First-principles data

Formula, Symmetry, Functional, Remark, Elastic constant C44 [GPa], Poisson's ratio (Hill average), Longitudinal speed of sound in a polycrystal [km/s], Transverse speed of sound in a polycrystal [km/s], Elastic Debye temperature [K]
ordered Ba0.25Sr0.75S, P4/mmm, PET-OMat-S (machine-learned potential), -, 23.37, 0.235, 4.777, 2.811, 300.3
Co2In, P63/mmc, PET-OMat-S (machine-learned potential), doubtful: the cell is unstable against strain in DFT, 12.39, 0.416, 4.230, 1.601, 223.7